First-principles data

Compound	Symmetry	Method	Result
Zr8CO3	C2/m	r2SCAN	unit cell volume 393.6 Å³; number of formula units Z 2; volume per atom 16.40 Å³
KTlSiSe3	C2/m	r2SCAN+rVV10	conventional cell volume (24 atoms) 707.5 Å³; volume per atom 29.48 Å³
vacancy-ordered double perovskite cesium hexabromostannate	Fm-3m	revPBE+D3	unit cell volume (36 atoms) 1326 Å³
Ba4AsTe2Br	R-3m	r2SCAN+rVV10	cell volume V (hexagonal axes) 987.8 Å³; number of formula units Z 3
Hf2TcRh	Fm-3m	r2SCAN	unit cell volume (Z = 4) 273.4 Å³
Hf3TiC2N2	P4mm	r2SCAN	unit cell volume 92.80 Å³; number of atoms in the cell 8
ZrSeS2	P2_1/m	vdW-DF3-opt2	unit cell volume 175.7 Å³; number of formula units Z 2
HfTa2W2C5	R-3m	r2SCAN	cell volume V (hexagonal axes, 30 atoms) 328.8 Å³; volume per atom 10.96 Å³